Calculated properties

Within r2SCAN shifted to the HSE06 gap, rhombohedral RhAg2NaF6 (R-3) is found to have a direct absorption edge (α = 1 μm⁻¹) of 4.35 eV, a computed absorption onset relative to the band gap of 0.57 eV, a direct absorption edge (α = 10 μm⁻¹) of 5.25 eV, a direct absorption coefficient at 589 nm of 0.00 per μm and an ideal PCE at 0.5 μm absorber thickness (direct transitions only) of 0.0 %.